Compound	Space group	Method	Result
silver copper fluoride (AgCu₄F₇)	#44	r²SCAN shifted to the HSE06 gap	index of refraction for a-polarized light (589 nm) 2.27; b-axis refractive index at 589 nm 1.38; refractive index along the c axis at 589 nm 1.85
Ti-V-Mo compound TiVMo₁₄	#65	DFT-r2SCAN	spectral reflectance R(λ) at 450 nm 58 %; spectral reflectance R(λ) at 550 nm 60 %; spectral reflectance R(λ) at 633 nm 61 %; spectral reflectance R(λ) at 650 nm 62 %